DFT results

When Sr2Fe3O3S2 in Pbam, orthorhombic is calculated with r2SCAN, the highest lattice vibrational frequency is 614 cm^-1, the highest longitudinal-optic mode frequency at the Brillouin zone centre is 614 cm^-1, the first moment of the normalized phonon density of states is 230 cm^-1, the Debye temperature θD from the average phonon frequency is 441 K, the max. phononic bandgap width is 41 cm^-1 and the E_ZPE is 42.7 meV atom⁻¹.